DFT results

formula & symmetry & theory & result \\
\hline
SnSbAsSe & R3m & r2SCAN+rVV10 & volume 35.4 Å³ per atom \\
C6H5ClN2O2 & P-1 & DFT-HSE06 & calculated band gap 2.77 eV \\